Computed values

crystal & space group & theory & result \\
\hline
yttrium copper oxide YCu$_{2}$O$_{4}$ & I4$_{1}$/a, #88 & r2SCAN & F$_{vib}$(50 K) 65 meV per atom; F$_{vib}$(100 K) 64 meV per atom; F$_{vib}$(200 K) 56 meV per atom; F$_{vib}$(298 K) 41 meV per atom; F$_{vib}$(600 K) -43 meV per atom; F$_{vib}$(1000 K) -209 meV per atom \\
TiVO4 & I-4m2 & LDA & net magnetic moment μ 0.2 μB/atom \\